{"compound": "Ag₇F₁₂Rh", "space_group": "R-3, no. 148", "method": "r²SCAN", "Ag 4d projected DOS at the Fermi level (states/eV per Ag atom)": 0.49, "Rh 4d projected DOS at the Fermi level (states/eV per Rh atom)": 1.91, "F 2p projected DOS at the Fermi level (states/eV per F atom)": 0.21}
{"compound": "Au₅Ca₂Cu₅", "space_group": "Pmmm, no. 47", "method": "r²SCAN", "Ca 3d projected DOS at the Fermi level (states/eV per Ca atom)": 0.32, "Cu 3d projected DOS at the Fermi level (states/eV per Cu atom)": 0.12, "Au 5d projected DOS at the Fermi level (states/eV per Au atom)": 0.069}
{"compound": "Au₂Y₆Zn", "space_group": "Immm, no. 71", "method": "r²SCAN", "Y 4d projected DOS at the Fermi level (states/eV per Y atom)": 0.96, "Au 5d projected DOS at the Fermi level (states/eV per Au atom)": 0.064, "Zn 3d projected DOS at the Fermi level (states/eV per Zn atom)": 0.011}
{"compound": "PdScZn", "space_group": "Cmcm, no. 63", "method": "r²SCAN", "Sc 3d projected DOS at the Fermi level (states/eV per Sc atom)": 0.87, "Pd 4d projected DOS at the Fermi level (states/eV per Pd atom)": 0.11, "Zn 3d projected DOS at the Fermi level (states/eV per Zn atom)": 0.009}
{"compound": "Co₄CuNi₇", "space_group": "P-3m1, no. 164", "method": "r²SCAN", "Co 3d projected DOS at the Fermi level (states/eV per Co atom)": 0.98, "Ni 3d projected DOS at the Fermi level (states/eV per Ni atom)": 0.83, "Cu 3d projected DOS at the Fermi level (states/eV per Cu atom)": 0.14}
{"compound": "Y3AuC", "space_group": "Pnma", "method": "r²SCAN", "Y 4d projected DOS at the Fermi level (states/eV per Y atom)": 0.98, "Au 5d projected DOS at the Fermi level (states/eV per Au atom)": 0.067, "C 2p projected DOS at the Fermi level (states/eV per C atom)": 0.15}
{"compound": "As₄Ca₂Ni₃Ti", "space_group": "P-4m2, no. 115", "method": "r²SCAN", "Ca 3d projected DOS at the Fermi level (states/eV per Ca atom)": 0.15, "Ti 3d projected DOS at the Fermi level (states/eV per Ti atom)": 1.49, "Ni 3d projected DOS at the Fermi level (states/eV per Ni atom)": 0.39, "As 4s projected DOS at the Fermi level (states/eV per As atom)": 0.025, "As 4p projected DOS at the Fermi level (states/eV per As atom)": 0.14}
{"compound": "Ca₂MgY", "space_group": "P4mm, no. 99", "method": "r²SCAN", "Ca 3d projected DOS at the Fermi level (states/eV per Ca atom)": 0.62, "Y 4d projected DOS at the Fermi level (states/eV per Y atom)": 1.36}
{"compound": "AgRu₂Y₃", "space_group": "P4/mmm, no. 123", "method": "r²SCAN", "Y 4d projected DOS at the Fermi level (states/eV per Y atom)": 0.41, "Ru 4d projected DOS at the Fermi level (states/eV per Ru atom)": 0.40, "Ag 4d projected DOS at the Fermi level (states/eV per Ag atom)": 0.040}
{"compound": "PtRhSr₆", "space_group": "Amm2, no. 38", "method": "r2SCAN+rVV10", "Sr 4d projected DOS at the Fermi level (states/eV per Sr atom)": 0.54, "Rh 4d projected DOS at the Fermi level (states/eV per Rh atom)": 0.32, "Pt 5d projected DOS at the Fermi level (states/eV per Pt atom)": 0.092}
{"compound": "BiTiZr₂", "space_group": "P4/mmm, no. 123", "method": "r²SCAN", "Zr 4d projected DOS at the Fermi level (states/eV per Zr atom)": 0.72, "Ti 3d projected DOS at the Fermi level (states/eV per Ti atom)": 0.59, "Bi 6s projected DOS at the Fermi level (states/eV per Bi atom)": 0.009, "Bi 6p projected DOS at the Fermi level (states/eV per Bi atom)": 0.043}
{"compound": "BaCa₂Si₂", "space_group": "P2₁/m, no. 11", "method": "r²SCAN", "Ba 5d projected DOS at the Fermi level (states/eV per Ba atom)": 0.16, "Ca 3d projected DOS at the Fermi level (states/eV per Ca atom)": 0.16, "Si 3p projected DOS at the Fermi level (states/eV per Si atom)": 0.39}
{"compound": "Ag₄CaY₃", "space_group": "P4/mmm, no. 123", "method": "r²SCAN", "Ca 3d projected DOS at the Fermi level (states/eV per Ca atom)": 0.46, "Y 4d projected DOS at the Fermi level (states/eV per Y atom)": 0.88, "Ag 4d projected DOS at the Fermi level (states/eV per Ag atom)": 0.054}
{"compound": "Sr6Nb7O21", "space_group": "R-3", "method": "r²SCAN", "Sr 4d projected DOS at the Fermi level (states/eV per Sr atom)": 0.034, "Nb 4d projected DOS at the Fermi level (states/eV per Nb atom)": 0.90, "O 2p projected DOS at the Fermi level (states/eV per O atom)": 0.045}
{"compound": "NaSrZn2F8", "space_group": "I-4", "method": "r²SCAN", "Sr 4d projected DOS at the Fermi level (states/eV per Sr atom)": 0.034, "Zn 3d projected DOS at the Fermi level (states/eV per Zn atom)": 1.10, "F 2p projected DOS at the Fermi level (states/eV per F atom)": 0.72}
{"compound": "Au₂Ge₄Y₃", "space_group": "C2/m, no. 12", "method": "r²SCAN", "Y 4d projected DOS at the Fermi level (states/eV per Y atom)": 0.79, "Au 5d projected DOS at the Fermi level (states/eV per Au atom)": 0.072, "Ge 4s projected DOS at the Fermi level (states/eV per Ge atom)": 0.020, "Ge 4p projected DOS at the Fermi level (states/eV per Ge atom)": 0.14}
{"compound": "Nb₁₄SnTa", "space_group": "P4/mmm, no. 123", "method": "r²SCAN", "Ta 5d projected DOS at the Fermi level (states/eV per Ta atom)": 0.83, "Nb 4d projected DOS at the Fermi level (states/eV per Nb atom)": 1.05, "Sn 5s projected DOS at the Fermi level (states/eV per Sn atom)": 0.086, "Sn 5p projected DOS at the Fermi level (states/eV per Sn atom)": 0.30}
{"compound": "Ir₄LaSe₈", "space_group": "R-3m, no. 166", "method": "r²SCAN", "La 5d projected DOS at the Fermi level (states/eV per La atom)": 0.042, "La 4f projected DOS at the Fermi level (states/eV per La atom)": 0.056, "Ir 5d projected DOS at the Fermi level (states/eV per Ir atom)": 0.74, "Se 4p projected DOS at the Fermi level (states/eV per Se atom)": 0.46}
{"compound": "CuRh₂Zn", "space_group": "P4/mmm, no. 123", "method": "r²SCAN", "Rh 4d projected DOS at the Fermi level (states/eV per Rh atom)": 1.15, "Cu 3d projected DOS at the Fermi level (states/eV per Cu atom)": 0.40, "Zn 3d projected DOS at the Fermi level (states/eV per Zn atom)": 0.020}
{"compound": "AuC₄Sc₆", "space_group": "Cmcm, no. 63", "method": "r²SCAN", "Sc 3d projected DOS at the Fermi level (states/eV per Sc atom)": 0.29, "Au 5d projected DOS at the Fermi level (states/eV per Au atom)": 0.074, "C 2p projected DOS at the Fermi level (states/eV per C atom)": 0.18}
{"compound": "Fe2RuIr9", "space_group": "P4/mmm", "method": "r²SCAN", "Fe 3d projected DOS at the Fermi level (states/eV per Fe atom)": 0.55, "Ru 4d projected DOS at the Fermi level (states/eV per Ru atom)": 0.94, "Ir 5d projected DOS at the Fermi level (states/eV per Ir atom)": 0.71}
{"compound": "Li2PdH2", "space_group": "I4/mmm", "method": "r²SCAN", "Pd 4d projected DOS at the Fermi level (states/eV per Pd atom)": 0.079, "H 1s projected DOS at the Fermi level (states/eV per H atom)": 0.019}
{"compound": "As₂InSc₆Se₃", "space_group": "C2/m, no. 12", "method": "r²SCAN", "Sc 3d projected DOS at the Fermi level (states/eV per Sc atom)": 0.52, "In 5s projected DOS at the Fermi level (states/eV per In atom)": 0.004, "In 5p projected DOS at the Fermi level (states/eV per In atom)": 0.37, "As 4s projected DOS at the Fermi level (states/eV per As atom)": 0.003, "As 4p projected DOS at the Fermi level (states/eV per As atom)": 0.056, "Se 4p projected DOS at the Fermi level (states/eV per Se atom)": 0.060}
{"compound": "As₅Cu₆Mg₂", "space_group": "I4/mmm, no. 139", "method": "r²SCAN", "Cu 3d projected DOS at the Fermi level (states/eV per Cu atom)": 0.13, "As 4s projected DOS at the Fermi level (states/eV per As atom)": 0.040, "As 4p projected DOS at the Fermi level (states/eV per As atom)": 0.46}